{"formula": "SrC3", "sg": "P63/mmc", "xc": "r²SCAN+rVV10", "unit cell volume (Z = 6) [Å³]": 338.2}
{"formula": "orthorhombic Pb2HgF6", "sg": "Immm, no. 71", "xc": "DFT (r2SCAN)", "unit cell volume (Z = 2) [Å³]": 291.6}
{"formula": "rhombohedral VFe4AlSi2", "sg": "R-3m, no. 166", "xc": "PET-OMat-S (machine-learned potential)", "unit cell volume (hexagonal axes, Z = 3) [Å³]": 263.4}
{"formula": "rhombohedral In6SnCl8", "sg": "R-3, no. 148", "xc": "r²SCAN+rVV10", "unit cell volume (hexagonal axes) [Å³]": 1404, "number of atoms in the cell": 45, "volume per atom [Å³]": 31.21}
{"formula": "CaC2", "sg": "Immm", "xc": "DFT (r2SCAN)", "unit cell volume (Z = 4) [Å³]": 126.1, "volume per atom [Å³]": 10.51}
{"formula": "RuOF3", "sg": "I4/m", "xc": "r²SCAN+rVV10", "unit cell volume [Å³]": 495.6, "number of formula units Z": 8}
{"formula": "YAl4BN6", "sg": "P3m1", "xc": "DFT (LDA)", "unit cell volume [Å³]": 125.6, "number of atoms in the cell": 12}
{"formula": "Nb6Ni16Ge3As4", "sg": "I4/mmm", "xc": "DFT (r2SCAN)", "unit cell volume [Å³]": 731.4, "number of atoms in the cell": 58}